First-principles data

Task: estimate the r2SCAN result for CdLa2O6Rh (space group P21/c, monoclinic).
Answer: volume 13.5 A^3/atom

Task: estimate the HSE06 result for BaKP (space group F-43m, cubic).
Answer: enthalpy of formation -0.77 eV atom⁻¹

Q: What does r2SCAN give for CoSbSe (space group P213, cubic)?
A: The band gap pressure coefficient is 2.5 meV/GPa, the theoretical V(dE_g/dV) is -0.28 eV, the theoretical volume deformation potential of the minimum direct band gap is -0.10 eV and the bulk modulus under hydrostatic loading is 110 GPa.

Q: What does HSE06 give for C14H16O2 (space group P21, monoclinic)?
A: The theoretical band-gap energy is 5.16 eV.